Q: What does r²SCAN+U give for CaMnP₂O₇ (calcium manganese pyrophosphate) (space group P1̄, triclinic)?
A: The calculated minimum vertical gap between the valence and conduction bands is 4.76 eV.

Q: What does r²SCAN+rVV10 shifted to the HSE06 gap give for C₈H₇CoN₃O₂S₂ (space group P1̄, triclinic)?
A: The refractive index for 589 nm light polarised at an angle of 33° to the a-axis is 1.68, the RI at 589 nm (9° from the c axis) is 1.76 and the refractive index for 589 nm light polarised at an angle of 42° to the b-axis is 2.05.

Q: What does r2SCAN give for a (1 0 1)-oriented surface of BiTaO₄ (bismuth tantalate) (space group Pnna, orthorhombic)?
A: The surface formation energy is 0.8 J/m2.

Task: estimate the r2SCAN result for Ge₃PSe₄Y₈ (space group R3̄m, rhombohedral).
Answer: volume-normalized absorption cross section of a small nanosphere in water (400–700 nm) 14 μm²/μm³ and volume-normalized absorption cross section of a small nanosphere in water (700–1350 nm) 5.3 μm²/μm³

Task: estimate the r²SCAN+rVV10 result for C₆H₁₀CuN₂O₆S (space group P1̄, triclinic).
Answer: Bader volume averaged over N sites 14.5 Å3, Bader volume averaged over H sites 5.0 Å3, Bader volume averaged over Cu sites 9.2 Å3, Bader volume averaged over C sites 7.0 Å3, Bader volume averaged over O sites 15.9 Å3 and Bader volume averaged over S sites 26.1 Å3

Q: What does LDA give for a (1 0 0)-oriented surface of CGe₃Si₂ (space group I4̄m2, tetragonal) (H-capped slab of thickness 7.4 Å)?
A: The CBM depth below vacuum is 3.8 eV.

Task: estimate the r2SCAN result for AgLa₃O₆ (space group P2/m, monoclinic).
Answer: hole effective mass along b 1.8 m_0, effective mass of holes at an angle of 22° to [101̄] 2.0 m_0 and effective mass of holes at an angle of 9° to [101] 5.5 m_0

Q: What does PBEsol give for CdMgS₄Zn₂ (space group P4̄2m, tetragonal) (+2% isotropic strain within the (001) plane)?
A: The lowest ω_opt(Γ) (< 0 if imaginary) is 69.34 cm⁻¹.

Task: estimate the r²SCAN with HSE06 band edges result for Zn vacancy in KZn4P3 (space group R-3m) (site 6c at 0 0 0.2).
Answer: transition level ε(2-/0) measured from the VBM 0.30 eV and transition level ε(2-/0) measured down from the CBM 0.90 eV

Task: estimate the HSE06 result for BiI₆InRb₂ (space group R3̄, rhombohedral) (keeping the Cs₂InBiI₆ lattice).
Answer: calculated electronic band gap 1.6 eV

Task: estimate the PBE0 result for B on Si's site next to a vacancy of N in Si2N2O (space group Cmc21) (remark: B_Si–v_N can rearrange into a lower defect; v_N can rearrange into a lower defect).
Answer: E_bind (B_Si (q = -1) + Vac_N (q = +1) -> (B_Si–Vac_N) (q = 0), positive if bound) 3.11 eV and E_bind (B_Si (q = -1) + Vac_N (q = -1) -> (B_Si–Vac_N) (q = -2), positive if bound) -0.95 eV

Task: estimate the r2SCAN result for Ag2GaS3 (space group Cc) (at 300 K).
Answer: phonon frequency below which 50% of the heat is carried 25 cm⁻¹ and phonon frequency below which 90% of the heat is carried 63 cm⁻¹